First-principles data

Task: estimate the GGA-PBEsol result for trigonal ordered Sc0.5Ga0.5N (P3m1, #156) (-3% [1-100] uniaxial strain).
Answer: ΔE vs. the undeformed cell 6.518 meV atom⁻¹ and uniaxial tensile stress (negative in compression) -5.207 GPa

Q: What does r2SCAN with HSE06 band edges give for Ga2AsSb (110) covered by Nb3Ir (remark: this method failed its lab check)?
A: The barrier height ΦBn is 0.10 eV and the barrier height ΦBp is 0.31 eV.

Task: estimate the r²SCAN result for Pd3CuAl4 (P4/mmm).
Answer: mean Bader charge on palladium atoms -1.88 e, mean Bader charge on copper atoms -1.26 e and mean Bader charge on aluminum atoms 1.72 e

Task: estimate the r²SCAN result for orthorhombic YRhGa (Pnma, #62).
Answer: electron occupation of the 4d subshell per yttrium atom 2.0, DOS-weighted average of E − EF over occupied Y 4d states -2.36 eV, electron occupation of the 4d subshell per rhodium atom 8.4, DOS-weighted average of E − EF over occupied Rh 4d states -2.48 eV, electron occupation of the 4s subshell per gallium atom 1.2 and DOS-weighted average of E − EF over occupied Ga 4s states -6.84 eV

Q: What does r²SCAN give for tetragonal Ti2CuAs3 (P-4m2, #115)?
A: The ε2^inter(0.5 eV) is 22, the ε2^inter(0.75 eV) is 34, the ε2^inter(1 eV) is 32, the ε2^inter(1.25 eV) is 22, the ε2^inter(1.5 eV) is 20 and the ε2^inter(2 eV) is 19.

Q: What does r²SCAN give for hexagonal Ti2PdAl3 (P6_3/mmc, #194)?
A: The heat of formation is -0.6 eV atom⁻¹.

Task: estimate the PBEsol+U result for tetragonal Li2MnGeSe4 (I-42m, #121) (parallel spin configuration).
Answer: net spin moment 0.6 μ_B/atom

Task: estimate the r2SCAN + SOC result for orthorhombic VFe2Rh5 (Pbam, #55).
Answer: vanadium orbital moment m_orb for S ∥ c -0.008 Bohr magnetons and μ_orb of V (spins ∥ a) -0.008 Bohr magnetons